Computed values

AuPtPd₂Mg₄ (space group R3̄m, rhombohedral) was studied in r²SCAN, where its imaginary part of the interband dielectric function at 0.5 eV equals 97, its imaginary part of the interband dielectric function at 0.75 eV equals 34, its imaginary part of the interband dielectric function at 1 eV equals 12, its imaginary part of the interband dielectric function at 1.25 eV equals 6.3, its imaginary part of the interband dielectric function at 1.5 eV equals 4.6 and its imaginary part of the interband dielectric function at 2 eV equals 6.6. wurtzite InN (space group P6₃mc, hexagonal) was studied in r²SCAN, where its shear modulus equals 56.7 GPa, its Young's modulus E equals 150 GPa, its Poisson coefficient equals 0.32, its calculated density equals 6.86 g/cm3, its bulk modulus B equals 140 GPa and its universal anisotropy index A^U equals 0.07. When it is measured, the density is 6.81 g/cm³ (298 K) and the bulk modulus is 144 GPa (wurtzite, X-ray diffraction). Co₉Ti₂Y (space group R3̄m, rhombohedral) was studied in r²SCAN, where its atomic volume equals 13.0 A^3/atom. Within r2SCAN+U, LiMo2O4 (space group C2/c) is found to have an effective mass mn* for electrons 6° away from the a axis of 7.1 m_e and an effective electron mass at 6° to the ab-plane normal of 19 m_e. Within PBEsol+SOC, a two-dimensional crystal of Pt₃MnO₈ (space group R3̄m, rhombohedral) (1L) (remark: not the ground state) is found to have a net magnetic moment μ of 0.25 Bohr magnetons per atom. Within r2SCAN+rVV10, C24H24N2O2 (space group P-1) is found to have a 2p orbital population per N atom (occupied states) of 3.5 and a VBM-referenced center of mass of the occupied N 2p partial DOS of -3.57 eV. Within r2SCAN+rVV10, I4/mmm TiAl3(001) on P-4m2 AlInP2(100) [zincblende (110)] (remark: this method failed a lab check: work of separation) is found to have a work of separation W_sep of 2.12 J/m^2. wolframite-type WMgO₄ (-1% [010] uniaxial strain) was studied in RS-DDH, where its calculated Eg equals 5.50 eV. When unstrained WMgO4 (wolframite, P2/c) is measured, the band gap is 4.06 eV (direct, optical absorption). GaScO₃ (space group P6₃cm, hexagonal) was studied in Boltzmann equation in r2SCAN, where its off-diagonal share of the lattice thermal conductivity at 300 K from r2SCAN Boltzmann transport equals 6.00 %, its max/min LTC anisotropy at 300 K (DFT-r2SCAN + BTE) equals 1.04, its lattice thermal conductivity along the least conductive direction at 300 K (BTE, r2SCAN) equals 12.85 W/mK, its mean fractional phonon linewidth at T = 300 K from r²SCAN Boltzmann transport calculations equals 1.70 % and its avg. lattice thermal conductivity (LTC) at 300 K with the r2SCAN meta-GGA equals 13.0 W/mK. Within HSE06, InTmBa₂Se₅ (space group Cmc2₁, orthorhombic) (remark: 4f levels left out) is found to have a calculated smallest direct gap of 2.08 eV. Within r2SCAN+rVV10, PaPdF₆ (space group P1̄, triclinic) is found to have a distance to the convex hull of 130 meV atom⁻¹, a cohesive energy of the solid of 5.25 eV per atom, a calculated density of 6.38 g/cm3 and a DFT+SOC formation energy of -3.183 eV per atom. Within r2SCAN+rVV10, C6H6CrN4S2 (space group P212121) is found to have a band gap pressure coefficient of -140 meV/GPa, a calculated V(dE_g/dV) of 1.86 eV, a calculated derivative of the smallest direct gap with respect to ln V of 1.83 eV, a d(log moment)/d(log volume) of 0.06 and a bulk modulus B of 13.3 GPa. Ni₂BaSi₂ (space group Cmcm, orthorhombic) was studied in r²SCAN, where its CIELAB lightness equals 73, its CIELAB red-green coordinate a* equals 1, its CIELAB b* equals 5 and its CIE 1976 a,b chroma equals 5. Cs3Y3PuO8 (space group R-3m) was studied in r2SCAN+U, where its Bader partial charge averaged over Cs sites equals 0.81 e, its Bader partial charge averaged over Y sites equals 2.19 e, its Bader partial charge averaged over Pu sites equals 2.35 e and its Bader partial charge averaged over O sites equals -1.42 e. ordered CaIn₀.₇₅Al₀.₂₅ (space group P4/mmm, tetragonal) was studied in r²SCAN, where its plasma energy equals 5.76 eV, its rms band velocity at the Fermi level equals 9.10 ×10⁵ m/s, its ρ·λ equals 13.9 ×10⁻¹⁶ Ω m², its min. plasma freq. equals 5.42 eV, its max. plasma freq. equals 5.93 eV and its product of resistivity and electron mean free path along the most favourable axis equals 13.1 ×10⁻¹⁶ Ω m². The (001) surface of AlGe (space group P-1) was studied in r²SCAN, where its electron work function equals 4.13 eV. NaH2AsO4·H2O (space group P21/m) was studied in r2SCAN+rVV10, where its average vibrational frequency of the sodium atoms equals 184 cm^-1, its average vibrational frequency of the hydrogen atoms equals 1645 cm^-1, its average vibrational frequency of the arsenic atoms equals 310 cm^-1 and its average vibrational frequency of the oxygen atoms equals 437 cm^-1. Within r²SCAN, Rh₂Pd₂CsO₈ (space group C2/m, monoclinic) is found to have a calculated density of 6.99 g/cm3, an E_compound − E_competing phases of -6 meV atom⁻¹, a cohesive energy of the solid of 4.16 eV per atom and an electronic DOS g(EF) of 0.19 per eV per atom. Within HSE06, Ti3Mo3SnGe (space group R3) (remark: doubtful: it includes the strain energy of another functional's geometry) is found to have a formation energy from the elements of -0.31 eV per atom. V4Mn3Fe (space group Pmmm) was studied in r²SCAN, where its Fermi-level DOS projected onto V 3d orbitals (per eV per V atom) equals 0.66, its Fermi-level DOS projected onto Mn 3d orbitals (per eV per Mn atom) equals 0.28 and its Fermi-level DOS projected onto Fe 3d orbitals (per eV per Fe atom) equals 0.23. Ga₄AgPdY₂ (space group Amm2, orthorhombic) was studied in r²SCAN (remark: metallic, and in good metals electrons carry most of the heat), where its Pugh's ratio B/G equals 1.69, its longitudinal speed of sound equals 4.84 km s⁻¹, its transverse acoustic velocity equals 2.78 km s⁻¹, its vm equals 3.09 km s⁻¹, its Debye characteristic temperature equals 346 K and its theoretical minimum κL equals 0.82 W/mK. B2 TlMg (space group Pm3̄m, cubic) was studied in the bands' velocities (r2SCAN, with PBEsol's spin-orbit correction), where its Drude plasma frequency calculated with r2SCAN equals 8.50 eV. Within r²SCAN, HfZrC2 (space group P4/mmm) (at 600 K) is found to have a median phonon MFP for thermal transport of 29 nm, a median vg (heat carriers) of 3.2 km s⁻¹ and a median lifetime of the phonons responsible for heat conduction of 11 ps. ZnO2 (space group Pa-3) was studied in r²SCAN, where its static relative permittivity equals 9.9. Within r²SCAN, a (001) slab of keutschite (Cu₂AgAsS₄) is found to have a surface ionization potential of 5.23 eV. Within rVV10, C₁₀H₂I₂O₂S₂ (space group C2/c, monoclinic) is found to have an orientationally averaged effective hole mass (harmonic average) of 1.723 m_e, an arithmetic mean of the Voigt and Reuss shear moduli of 5.16 GPa, a Young's modulus (Voigt–Reuss–Hill average) of 13.78 GPa and a νH of 0.334. Within r2SCAN+D3(BJ), C₁₂H₁₀Cl₂HgN₂O₄ (space group P1̄, triclinic) (P = 1.5 GPa) (remark: doubtful) is found to have an orientationally averaged effective hole mass (harmonic average) of 1.847 m_e. Within r2SCAN + SOC, SnGaCuSe₄ (space group I4̄, tetragonal) (remark: The undoped crystal's own electrons and holes change the coefficient by 10 μV/K or more up to 10¹⁹ per cm³ at 900 K, and the second set's often at heavier doping and lower temperature too. Those values hang on the gap, and on giving electrons and holes the same relaxation time. r2SCAN usually makes a gap too narrow. HSE06 gives these bands a gap of 1.31 eV) is found to have an electrical conductivity per relaxation time σ/τ of the undoped material at 600 K of 0.0042 ×10¹⁸ per Ω m s and an electrical conductivity per relaxation time σ/τ of the undoped material at 900 K of 0.082 ×10¹⁸ per Ω m s. Within r²SCAN, HgZn2O3 (space group Fdd2) is found to have a 5d orbital population per Hg atom (occupied states) of 9.9, a centroid of the occupied Hg 5d PDOS (EF = 0) of -5.48 eV, a 3d orbital population per Zn atom (occupied states) of 9.9, a centroid of the occupied Zn 3d PDOS (EF = 0) of -4.68 eV, a 2p orbital population per O atom (occupied states) of 5.3 and a centroid of the occupied O 2p PDOS (EF = 0) of -2.99 eV. Within HSE06, V₂CuBaO₇ (space group Pnma, orthorhombic) is found to have a calculated Eg of 3.67 eV. Within r2SCAN+rVV10, ZrLaSb (space group I4/mmm, tetragonal) is found to have a 5s orbital population per Sb atom (occupied states) of 1.4, a centroid of the occupied Sb 5s PDOS (EF = 0) of -9.74 eV, a 5p orbital population per Sb atom (occupied states) of 3.6 and a centroid of the occupied Sb 5p PDOS (EF = 0) of -3.08 eV. Tb2AuAl6Si4 (space group R-3m) was studied in r²SCAN (remark: metallic, and in good metals electrons carry most of the heat), where its Pugh's ratio B/G equals 1.74, its longitudinal speed of sound equals 5.60 km s⁻¹, its transverse acoustic velocity equals 3.19 km s⁻¹, its vm equals 3.54 km s⁻¹, its Debye characteristic temperature equals 391 K and its theoretical minimum κL equals 0.92 W/mK.